Calculated properties

r2SCAN meta-GGA run on Ni2S (C2/c) finished: lightness (L*) = 77, redness (a*) = -3, color parameter b* = 6, CIE 1976 a,b chroma = 7
r2SCAN meta-GGA run on InYCa2O (#123) finished: lightness (L*) = 73, redness (a*) = 0.00, color parameter b* = -1, CIE 1976 a,b chroma = 1
r2SCAN meta-GGA run on TaTi3C2As2 (#156) finished: lightness (L*) = 74, redness (a*) = 1, color parameter b* = 0.00, CIE 1976 a,b chroma = 1
r2SCAN meta-GGA run on MoCr2Rh5 (I4/mmm) finished: lightness (L*) = 87, redness (a*) = -1, color parameter b* = 3, CIE 1976 a,b chroma = 3
r2SCAN meta-GGA run on In4Pd2YBa (#38) finished: lightness (L*) = 79, redness (a*) = 0.00, color parameter b* = -1, CIE 1976 a,b chroma = 1
r2SCAN meta-GGA run on CuRu6Nb5 (#71) finished: lightness (L*) = 82, redness (a*) = -1, color parameter b* = -1, CIE 1976 a,b chroma = 2
r2SCAN meta-GGA run on RhMgCaGe2 (#119) finished: lightness (L*) = 70, redness (a*) = 1, color parameter b* = -6, CIE 1976 a,b chroma = 6
r2SCAN meta-GGA run on Ir2ZrAl (I4/mmm) finished: lightness (L*) = 75, redness (a*) = 3, color parameter b* = -2, CIE 1976 a,b chroma = 3
r2SCAN meta-GGA run on Zn3Ag2Mg4 (#164) finished: lightness (L*) = 92, redness (a*) = -1, color parameter b* = -1, CIE 1976 a,b chroma = 2
r2SCAN meta-GGA run on PtIrRhHf (#47) finished: lightness (L*) = 73, redness (a*) = 8, color parameter b* = -9, CIE 1976 a,b chroma = 12
r2SCAN meta-GGA run on Sc2Zr2Ag (I4/mmm) finished: lightness (L*) = 79, redness (a*) = 3, color parameter b* = 3, CIE 1976 a,b chroma = 4
r2SCAN meta-GGA run on Zn3Au9Y (#12) finished: lightness (L*) = 87, redness (a*) = 1, color parameter b* = 10, CIE 1976 a,b chroma = 10
r2SCAN meta-GGA run on GaAu5Pd4 (#12) finished: lightness (L*) = 82, redness (a*) = 0.00, color parameter b* = 6, CIE 1976 a,b chroma = 6
r2SCAN meta-GGA run on IrRh3Y2Si4 (#115) finished: lightness (L*) = 75, redness (a*) = -2, color parameter b* = 3, CIE 1976 a,b chroma = 4
r2SCAN+rVV10 run on GaYTe2 (#166) finished: lightness (L*) = 70, redness (a*) = 1, color parameter b* = -8, CIE 1976 a,b chroma = 8
r2SCAN+rVV10 run on TlMgRb2Sb2 (#72) finished: lightness (L*) = 66, redness (a*) = -2, color parameter b* = -1, CIE 1976 a,b chroma = 2
r2SCAN meta-GGA run on AlNi2Y4Ge4 (#12) finished: lightness (L*) = 76, redness (a*) = 0.00, color parameter b* = 2, CIE 1976 a,b chroma = 2
r2SCAN meta-GGA run on V8Nb3Sb (#156) finished: lightness (L*) = 82, redness (a*) = 0.00, color parameter b* = 1, CIE 1976 a,b chroma = 1
r2SCAN+U run on WAmRa2O6 (#225) finished: lightness (L*) = 27, redness (a*) = -6, color parameter b* = -19, CIE 1976 a,b chroma = 20
r2SCAN meta-GGA run on La2RhCu (Amm2) finished: lightness (L*) = 78, redness (a*) = 2, color parameter b* = 3, CIE 1976 a,b chroma = 4
r2SCAN meta-GGA run on Al2AuSc (#63) finished: lightness (L*) = 80, redness (a*) = -2, color parameter b* = 4, CIE 1976 a,b chroma = 5
r2SCAN meta-GGA run on AlZn3Zr4 (#123) finished: lightness (L*) = 77, redness (a*) = 3, color parameter b* = -2, CIE 1976 a,b chroma = 3
r2SCAN meta-GGA run on Sr3Ir2Ge4 (C2/m) finished: lightness (L*) = 70, redness (a*) = -2, color parameter b* = 2, CIE 1976 a,b chroma = 2
r2SCAN meta-GGA run on Sc3Rh2Ge3 (Cmcm) finished: lightness (L*) = 73, redness (a*) = 3, color parameter b* = 0.00, CIE 1976 a,b chroma = 3
r2SCAN meta-GGA run on CeRhPbH2 (P63/mmc) finished: lightness (L*) = 64, redness (a*) = 1, color parameter b* = -9, CIE 1976 a,b chroma = 9
r2SCAN meta-GGA run on hcp Tm finished: lightness (L*) = 77, redness (a*) = -3, color parameter b* = -1, CIE 1976 a,b chroma = 3
r2SCAN meta-GGA run on RuCo2Ta (#123) finished: lightness (L*) = 81, redness (a*) = 0.00, color parameter b* = 0.00, CIE 1976 a,b chroma = 0.00
r2SCAN meta-GGA run on MnRhSn (P63/mmc) finished: lightness (L*) = 75, redness (a*) = 2, color parameter b* = 7, CIE 1976 a,b chroma = 7
r2SCAN meta-GGA run on TiSc5As6 (#12) finished: lightness (L*) = 72, redness (a*) = 0.00, color parameter b* = 0.00, CIE 1976 a,b chroma = 0.00
r2SCAN meta-GGA run on Sr2IrAgC (P4/mmm) finished: lightness (L*) = 73, redness (a*) = -1, color parameter b* = 5, CIE 1976 a,b chroma = 5
r2SCAN meta-GGA run on Ca6RhPd5 (Cmmm) finished: lightness (L*) = 84, redness (a*) = 1, color parameter b* = 12, CIE 1976 a,b chroma = 12
r2SCAN+rVV10 run on Ta9NbSeS3 (P4mm) finished: lightness (L*) = 78, redness (a*) = 0.00, color parameter b* = 8, CIE 1976 a,b chroma = 8